First-principles data

Ca2P (space group Pnnm) | PET-OMat-S (machine-learned potential) | conventional cell volume (Z = 2) 191.5 Å³